[Boltzmann equation in r2SCAN] monoclinic NiTeO4 (P21/c): r2SCAN coherence fraction κ_C/(κ_P + κ_C) at 300 K = 1.16 %, mode-averaged phonon linewidth normalized by frequency at 300 K with the r2SCAN meta-GGA = 0.9 %